* MgAs2O6 (P-31m, trigonal), uniaxial strain ∥ [11-20]: -1.6%: TPSS energy relative to the unstrained cell 2.518 meV/atom, uniaxial stress, positive in tension -4.626 GPa
* Ba2SnTiO6 (Fm-3m, cubic), uniaxial strain ∥ [110]: -3%: HSE06 calculated smallest direct gap 4.681 eV, energy relative to the unstrained cell 11.15 meV/atom, uniaxial stress, positive in tension -8.827 GPa
* Cs3Y3ThTe8 (R-3m, rhombohedral): r²SCAN+rVV10 mean Bader basin volume (Cs) 40.3 Å³, mean Bader basin volume (Y) 16.6 Å³, mean Bader basin volume (Th) 24.0 Å³, mean Bader basin volume (Te) 50.2 Å³
* ScMg2Ir2 (Cmmm, orthorhombic), recoil-free γ-ray resonance absorption by iridium-193: r2SCAN isomer shift against Ir metal (Ir) 0.48 mm/s
* Ta2PdS6 (C2/m), W on Ta's site, in the growth that favours it most: r²SCAN+rVV10 with HSE06 band edges formation energy with Fermi level at valence band top (charge +1) 0.77 eV, formation energy with Fermi level at valence band top (charge 0) 1.02 eV, formation energy with Fermi level at valence band top (charge -1) 1.68 eV
* Y4Ni3Ir (Pmm2, orthorhombic): r2SCAN unscreened plasma energy of free electrons 3.66 eV, least unscreened plasma energy over polarisations 2.49 eV, lowest plasmon 13.12 eV, plasmonic quality −ε1/ε2 at 633 nm 0.18, sunlight absorbed by an opaque piece 41 %, daylight through a 10 nm film 22 %
* KCrP2Se2S5 (C2, monoclinic): r²SCAN+rVV10 band centre from the valence band top (filled shells, Se 4p) -2.05 eV, electrons per atom (filled shells, S 3p) 4.6, band centre from the valence band top (filled shells, S 3p) -2.83 eV
* C4H7O2N (P21, monoclinic): r²SCAN+rVV10 mean Bader charge (C) 0.55 e, mean Bader charge (H) 0.21 e, mean Bader charge (O) -1.29 e, mean Bader charge (N) -1.13 e
* ZnAuGaSe3 (Cm, monoclinic): r²SCAN+rVV10 volume 23.6 Å³ per atom
* Y4GeBiTe2 (P2/m, monoclinic): r²SCAN+rVV10 quadrupole coupling size (Bi) 39.0 MHz, highest NQR line (Bi) 6.48 MHz
* Y6In2N (Fm-3m, cubic): r2SCAN states at the Fermi level per eV per atom of its element (Y 4d) 1.04, states at the Fermi level per eV per atom of its element (In 5s) 0.005, states at the Fermi level per eV per atom of its element (In 5p) 0.18, states at the Fermi level per eV per atom of its element (N 2p) 0.14
* Sr2Ag2TeSeF2 (P4mm, tetragonal): r2SCAN rms displacement at 298 K (Ag, c) 0.143 Å, rms displacement at 298 K (Ag, perpendicular to c) 0.150 Å, rms displacement at 298 K (Sr, c) 0.110 Å, rms displacement at 298 K (Sr, perpendicular to c) 0.096 Å, rms displacement at 298 K (Te, c) 0.107 Å, rms displacement at 298 K (Te, perpendicular to c) 0.101 Å
* monolayer PtSeS stacked on monolayer PtSTe: r²SCAN+rVV10 binding energy 15.7 meV/Å², spacing 3.51 Å, interface dipole 0.410 eV
* PbTa3S6 (P63/mcm, hexagonal): r2SCAN field gradient Vzz (Pb) -5.94 ×10²¹ V/m², field gradient's asymmetry (Pb) 0.00, field gradient Vzz (S) 2.16 ×10²¹ V/m², field gradient's asymmetry (S) 0.64, quadrupole coupling size (S) 3.63 MHz, highest NQR line (S) 1.93 MHz
* Cs6Dy21S34Cl (C2/m, monoclinic): HSE06 (remark: 4f levels left out) calculated least direct gap 2.75 eV
* ScMn4P2 (P42/mnm, tetragonal): r2SCAN mean Bader charge (Sc) 1.59 e, mean Bader charge (Mn) 0.33 e, mean Bader charge (P) -1.46 e
* Y2Ir3Al (R-3m), (10-11) surface, ending in half a plane of Y over Ir: r2SCAN work function 3.69 eV
* Cs3Cd3SCl5Br3 (Cm, monoclinic), distant dopant pair: M05-2X calculated widest gap near the Fermi level 4.848 eV, calculated gap between filled and empty levels 4.848 eV
* amorphous Ge0.39Si0.08Te0.313Se0.217: a learned potential density 4.763 g/cm³, number density 32.730 atoms/nm³, mean coordination 2.998
* Rb8OBr3Cl3 (R-3m, rhombohedral): r²SCAN+rVV10 electrons per atom (filled shells, Rb 4p) 6.0, band centre from the valence band top (filled shells, Rb 4p) -11.11 eV, electrons per atom (filled shells, O 2p) 5.4, band centre from the valence band top (filled shells, O 2p) 0.00 eV, electrons per atom (filled shells, Br 4p) 5.8, band centre from the valence band top (filled shells, Br 4p) -2.97 eV
* Mg2SnGeO6 (Amm2, orthorhombic), (2,2) superlattice: HSE06 median energy of the optical transitions 11.85 eV
* β-MoGe2 (I4/mmm, tetragonal), +3% shear deformation between [001] and [100]: r2SCAN mean distance to the nearest neighbour 2.656 Å, shortest distance from Ge to its first shell of neighbours 2.649 Å, longest distance from Ge to its first shell of neighbours 2.786 Å
* Hg2Mo5O16 (P2/c, monoclinic): r2SCAN energy above hull 19 meV/atom, cohesive energy 5.08 eV/atom, density 5.53 g/cm³, formation energy with spin-orbit coupling -1.840 eV/atom
* Ti3B2 (P4/mbm, tetragonal): r2SCAN volume 11.8 Å³ per atom